First-principles data

r²SCAN+rVV10 run on amorphous Ta57Bi43 oxide (remark: a learned potential made the glass) finished: electronic dielectric constant ε_el = 4.79, zero-frequency dielectric constant = 29.2